With r²SCAN, we obtain for TaPt<sub>2</sub>Pd in Pmmn a unit cell volume (8 atoms) of 123.9 Å³.
With MS0, we obtain for CuAgBr<sub>2</sub> in P-4m2 a unit cell volume (Z = 1) of 104.8 Å³.
With LDA, we obtain for CdGe<sub>2</sub>As<sub>2</sub> in R-3m a volume of the unit cell (hexagonal axes, Z = 3) of 300.9 Å³ and a volume per atom of 20.06 Å³.
With EAM (force field), we obtain for CoNi<sub>2</sub>Cu<sub>3</sub> in Cm a conventional cell volume (12 atoms) of 142.1 Å³.